DFT results

* orthorhombic CdMgO₄Pt (Imma): r2SCAN meta-GGA nearest neighbours (Pt–O) 2.03 Å, nearest neighbours (Mg–O) 2.05 Å, nearest neighbours (Cd–O) 2.12 Å
* Be₅Au contact on β-Ga₂O₃ (-201): r2SCAN meta-GGA interface energy -4.34 J/m²
* hexagonal BaCu₂Rh₃ (P6/mmm): r2SCAN meta-GGA field gradient Vzz (Cu) -3.76 ×10²¹ V/m², field gradient's asymmetry (Cu) 0.00, quadrupole coupling size (Cu) 20.0 MHz, highest NQR line (Cu) 10.0 MHz
* orthorhombic Al₂F₂O₈P₂Sr (P2₁2₁2₁): r2SCAN meta-GGA elastic constant (C11) 207 GPa, elastic constant (C12) 73.9 GPa, elastic constant (C13) 63.1 GPa, elastic constant (C22) 215 GPa, elastic constant (C23) 68.4 GPa, elastic constant (C33) 209 GPa